We ran DFT (r2SCAN) on CoIrSb2P2 (Pc, #7) and found that its unit cell volume is 210.6 Å³ and its number of formula units Z is 2. When Hf3Ti3In2 (C222) is calculated with HISS, the unit cell volume (16 atoms) is 319.6 Å³.